Calculated properties

DFT-r2SCAN gives orthorhombic PuCu2 (Imma, no. 74) an average QTAIM charge of Pu of 1.16 e and an average QTAIM charge of Cu of -0.58 e.
r2SCAN+rVV10 predicts that monoclinic CaI2·2H2O (C2/m, no. 12) has an EFG tensor eigenvalue Vzz for I of 8.09 ×10²¹ V/m², an I quadrupolar asymmetry parameter ηQ of 0.69, a modulus of the iodine nuclear quadrupole coupling e²Qq/h of 135 MHz and a highest-frequency I NQR line of 37.5 MHz.
HSE06+SOC gives ZnSe/In0.375Al0.4375Ga0.1875P on Ge(110) (remark: this method failed a lab check: barrier for electrons) a CBM of the second layer relative to the first layer of 0.120 eV.
r2SCAN+rVV10 gives a disordered solid solution of GeTe1−xSex (x = 0.133) (R3m, no. 160) a mixing energy of 5.3 meV per atom, a regular-solution coefficient of the mixing energy of 0.092 eV per shared site, a density ρ of 6.03 g/cm^3 and a volume in excess of the Vegard's law prediction of 0.4 %.
r2SCAN+rVV10 and r2SCAN gives tetragonal SrAu2S2 (I41/amd, no. 141) an electron Fröhlich coupling constant of 1.58, a conduction-band polaron binding energy of 26 meV, an e⁻ polaron eff. mass of 0.61 m_e, an αh of 1.66, a polaronic binding energy of a hole of 29 meV and a hole effective mass including the polaron correction of 0.81 m_e.
DFT-r2SCAN gives MgPtAu (Cm) an average QTAIM charge of Mg of 1.64 e, an average QTAIM charge of Pt of -1.00 e and an average QTAIM charge of Au of -0.63 e.
DFT-r2SCAN gives tetragonal PtSe (P42/mmc, no. 131) a rigidity modulus of 25.3 GPa, a Young modulus of 70.9 GPa, a transverse contraction ratio of 0.40, a density ρ of 10.5 g/cm^3, a bulk modulus of 110 GPa and a universal anisotropy index A^U of 4.2.
r2SCAN+U predicts that tetragonal Sr2BiCoO6 (I4/m, no. 87) has a volume of 13.2 A^3/atom.
DFT-r2SCAN gives HfTa2B2C2 (P-6m2) a bulk modulus B of 300 GPa.
DFT (LDA) predicts that BaSiF6 (Fm-3m) has a theoretical band gap of 6.91 eV.
AM05 predicts that tetragonal LaFeCoB2 (I-4m2, no. 119) (remark: doubtful: the average over energy may be far from the value at the Fermi level itself, and can even change the other way) has a DOS within ~0.4 eV of EF of 0.613 states/eV per atom.
DFT-r2SCAN predicts that tetragonal Ca2Co4Ge3P (P4mm, no. 99) has a net spin moment of 0.10 μB/atom.
r2SCANh predicts that rhombohedral Mg16Sn15RuO48 (R3, no. 146) has a theoretical band gap of 1.90 eV.
DFT-r2SCAN predicts that P2Se2O9 (Cc) has an αh of 4.41, a polaronic binding energy of a hole of 312 meV, a hole effective mass including the polaron correction of 5.5 m_e and a mean LO phonon frequency ωLO of 66 meV.
DFT-r2SCAN gives the (111) face of B2 FeCo (Pm-3m, no. 221) (Co termination above Fe) a work function Φ of 4.23 eV.
r2SCAN+U predicts that monoclinic CaV5O7 (P21/c, no. 14) has a [101] hole mass of 1.6 m_e and a b-axis hole effective mass of 18 m_e.
DFT-r2SCAN predicts that trigonal TlMgIO6 (P312, no. 149) has an Eg (r2SCAN, no SOC) of 0.89 eV.
DFT-r2SCAN gives Na4OsH6 (R-3c) an average frequency weighted by the Na partial VDOS of 167 cm^-1, an average frequency weighted by the Os partial VDOS of 120 cm^-1 and an average frequency weighted by the H partial VDOS of 1012 cm^-1.
r2SCAN+U predicts that tetragonal PbFe2PaO8 (I-4m2, no. 119) has a number of electrons in occupied 6s states per Pb atom of 1.0, a band center ε_6s − EF of occupied Pb states of -7.15 eV, a number of electrons in occupied 6p states per Pb atom of 0.8, a band center ε_6p − EF of occupied Pb states of -3.98 eV, a number of electrons in occupied 3d states per Fe atom of 5.7 and a band center ε_3d − EF of occupied Fe states of -5.19 eV.
DFT-r2SCAN gives the (001) face of monoclinic PbAl4O8 (C2/m, no. 12) a surface formation energy of 1.23 J/m^2.
DFT-HSE06 gives orthorhombic RbLiThSe3 (Cmcm, no. 63) a theoretical lowest direct bandgap of 3.19 eV, a theoretical Eg (with SOC) of 3.11 eV and a theoretical minimum vertical band gap in the presence of SOC of 3.18 eV.
r2SCAN+SOC gives monoclinic Bi3AsS3 (P21/m, no. 11) (remark: The undoped crystal's own electrons and holes change the coefficient by 10 μV/K or more up to 10¹⁹ per cm³ at 300 K, up to 10²⁰ at 600 K and up to 10²⁰ at 900 K, and the second set's often at heavier doping and lower temperature too. Those values hang on the gap, and on giving electrons and holes the same relaxation time. r2SCAN usually makes a gap too narrow. HSE06 gives these bands a gap of 0.05 eV) an intrinsic thermopower along the most conductive direction at 300 K of 30 μV/K, an intrinsic thermopower along the most conductive direction at 600 K of 20 μV/K, an intrinsic thermopower along the most conductive direction at 900 K of -13 μV/K, a zero-doping Seebeck coefficient at 300 K in the second most conductive principal direction of 68 μV/K, a zero-doping Seebeck coefficient at 600 K in the second most conductive principal direction of 64 μV/K and a zero-doping Seebeck coefficient at 900 K in the second most conductive principal direction of 27 μV/K.
DFT-HSE06 predicts that orthorhombic ScSnBr5 (Immm, no. 71) (remark: doubtful: it includes the strain energy of another functional's geometry) has a formation enthalpy of -1.39 eV per atom.
DFT-r2SCAN predicts that orthorhombic Ni2RuPt3 (Cmmm, no. 65) has a g(EF) of 1.07 per eV per atom.
PET-OMat-S (machine-learned potential) predicts that MnPt2Al (Cmmm) (remark: not the ground state) has a G_VRH of 70.46 GPa, a Young's modulus E in the Hill approximation of 182.7 GPa, a Poisson's ratio (Voigt–Reuss–Hill average) of 0.296, a polycrystalline longitudinal elastic wave velocity vl of 4.282 km s⁻¹, a polycrystalline transverse sound velocity of 2.303 km s⁻¹ and a θD from the mean sound velocity of 312.1 K.
DFT-PBEsol predicts that NbTiC2 (Pmmn) has a volume of 10.5 A^3/atom.
r2SCAN+U predicts that monoclinic AgMo2O2(PO4)(P2O7) (P21/c, no. 14) has a number of electrons in occupied 4d states per Ag atom of 9.9, a barycentre of the filled part of the Ag 4d band referenced to the valence band edge Ev of -1.44 eV, a number of electrons in occupied 4d states per Mo atom of 3.5, a barycentre of the filled part of the Mo 4d band referenced to the valence band edge Ev of -4.82 eV, a number of electrons in occupied 3p states per P atom of 1.1 and a barycentre of the filled part of the P 3p band referenced to the valence band edge Ev of -6.61 eV.
r2SCAN+U predicts that triclinic AgCoPO4 (P-1, no. 2) (T/K = 300) has a median free path of the heat carriers of 1.6 nm, a median velocity of the phonons responsible for heat conduction of 1.5 km s⁻¹ and a κ-weighted median phonon relaxation time of 1.2 ps.
r2SCAN with HSE06 band edges predicts that Ta5Si3 on SiGe(001) has an n-type SBH of 0.678 eV and a p-type SBH of 0.356 eV.
HLE17 gives Mg3LuSc2N3O3 (C2/m) a hole conductivity effective mass (directional harmonic mean) of 0.399 m_e.
r2SCAN+rVV10+SOC gives AgCuZnSnSe4 (I-4) (remark: doubtful: it includes the strain energy of another functional's geometry) a formation enthalpy of -0.42 eV per atom.
DFT-r2SCAN gives the (110) face of cubic TiNbFe4 (F-43m, no. 216) (half a layer of Fe termination above TiNbFe2) a work function Φ of 4.07 eV.